Simulation summary

With r²SCAN, we obtain for PdPt$_4$ in Immm, orthorhombic a field gradient Vzz (Pd) of -1.10 ×10²¹ V/m², a quadrupole coupling size (Pd) of 17.5 MHz and a highest NQR line (Pd) of 5.24 MHz. With PBEsol, we obtain for Ba$_2$TiSnO$_6$ in P4/mmm, tetragonal an elastic constant C33 of 302.3 GPa, an elastic constant C44 of 106.6 GPa, a Poisson's ratio (Hill average) of 0.238, a longitudinal speed of sound in a polycrystal of 6.726 km/s, a transverse speed of sound in a polycrystal of 3.942 km/s and an elastic Debye temperature of 549.4 K. With r²SCAN, we obtain for Mg$_3$Sc$_2$UN$_6$ in C2/m, monoclinic a volume of 12 Å³ per atom. With r²SCAN, we obtain for BaIr$_2$GeAs in I4mm, tetragonal a volume of 22 Å³ per atom. Calculations on Rb$_3$Mg$_2$Cl$_7$ in I4/mmm, tetragonal with r2SCAN+rVV10 yield a formation energy of -2.3 eV per atom. Calculations on V$_2$O$_5$ (vanadium pentoxide) in P-1, triclinic with r²SCAN yield an elastic constant (C11) of 81.9 GPa, an elastic constant (C12) of 37.5 GPa, an elastic constant (C13) of 22.9 GPa, an elastic constant (C22) of 102 GPa, an elastic constant (C23) of 53.7 GPa and an elastic constant (C33) of 144 GPa. With r²SCAN, we obtain for SrTiGe$_2$O$_7$ in C2, monoclinic a powder d of 3.08 pm/V, a largest d with pump and harmonic polarised alike of 5.23 pm/V and a Miller ratio of 0.122 pm/V. Calculations on O-site N ($\mathrm{N_{O}}$) in alpha-bismuth tetratitanate (site 8f at 0.18 0.26 0.72) with HSE06 yield a transition level above valence band (+3/+2) of 1.41 eV and a transition level below conduction band (+3/+2) of 2.18 eV. Calculations on TiFeIrIn in F-43m, cubic with r²SCAN yield a lowest optical phonon at the zone centre (negative if imaginary) of 193.2 cm⁻¹. With r2SCAN+rVV10, we obtain for Cu$_2$CdGeTeSe$_3$ in Cm, monoclinic (at 300 K) a median free path (heat carriers) of 120 nm, a median speed (heat carriers) of 2.0 km/s and a median lifetime (heat carriers) of 51 ps. With r2SCAN+U, we obtain for V$_3$O$_4$F$_2$ in P-1, triclinic an effective density of valence states at 300 K of 1.4e+20 per cm³, a distance to the next valence band of its spin of 0.03 eV and a distance to the valence top of the other spin of 1.99 eV. Calculations on C16H10BrFO in P-1 with r2SCAN+rVV10 yield an electron density of states mass of 9.5 m_e, an effective density of conduction states at 300 K of 7.3e+20 per cm³, a distance to the next conduction band of 0.02 eV, a hole mass of 9.9 m_e, a hole density of states mass of 10 m_e and an effective density of valence states at 300 K of 7.9e+20 per cm³.